Crystal	Space group	Case	Functional	Adsorption energy of intact CO2 (r²SCAN) [eV]
tetragonal Ga3CuAs2Te2	P-4m2, No. 115	(114)-oriented surface	r2SCAN meta-GGA	-0.20